| compound | space group | method | remark | result |
|---|---|---|---|---|
| YCoGa5 | P4/mmm, No. 123 | MACE-MPA-0 (machine-learned potential) | - | unit cell volume (Z = 1) 122.4 Å³; volume per atom 17.48 Å³ |
| disodium diselenide | C2/m, No. 12 | GGA-PBEsol | - | unit cell volume 193.5 Å³; number of atoms in the cell 8; volume per atom 24.18 Å³ |
| Ta2CrMnCo2 | C2/m, No. 12 | r²SCAN | doubtful: the cells may be in different spin or electronic states, so their differences needn't come from the stated change | unit cell volume 158.6 Å³; number of formula units Z 2; volume per atom 13.21 Å³ |
| W6GaAl | Pm-3 | PET-MAD-S 1.6 (machine-learned potential) | - | unit cell volume 122.9 Å³; number of atoms in the cell 8 |